At the r²SCAN+U level, MnGeO4 (space group I41md) shows a formation energy of -1.88 eV/atom.
According to PET-OMat-S (machine-learned potential), AlGa3N2As2 (space group P3m1) has a formation energy of -0.21 eV/atom.
According to r²SCAN+rVV10, LiY3Mg2 (space group P4/mmm) (remark: doubtful: it includes the strain energy of another functional's geometry) has a formation energy of -0.04 eV/atom.
According to r²SCAN+rVV10, chalcopyrite SnBeAs2 has a formation energy of -0.26 eV/atom.